According to HSE06 hybrid DFT, B$_{5}$PAsSb$_{3}$ in R3m ((10-10) plane strained biaxially by -1.5%) has a cell parameter along the c axis of 42.79 Å, a mass per unit volume of 5.684 g/cm³, a mean distance to the closest neighbouring atom of 2.086 Å, a minimum distance from B to its nearest neighbors of 1.918 Å, a distance from boron to the furthest atom in its first coordination sphere of 2.248 Å and an out-of-plane strain normal to (10-10) of 0.538 %.